DFT results

RPA, on RPBE's structures gives a (001)-oriented surface of tetragonal Ga$_2$Rh$_3$Nb (P4/nmm, tetragonal) (sites: 2) an E$_{ads}$(H) from the RPA of -0.27 eV.